Simulation summary

[DFT-r2SCAN] Rh5AuGa4 (space group R-3m): reaction energy for loss of solid Ga = 1.46 eV per Ga atom